Computed values

Compound & Symmetry & Theory & Result \\
\hline
alpha-OPb & P4/nmm, No. 129 & LDA & volume of the conventional unit cell (Z = 2) 76.68 Å³; volume per atom 19.17 Å³ \\
CoNiPt₂Si₂ & R3m, No. 160 & HSE06 & volume of the conventional unit cell (hexagonal axes, 18 atoms) 241.4 Å³ \\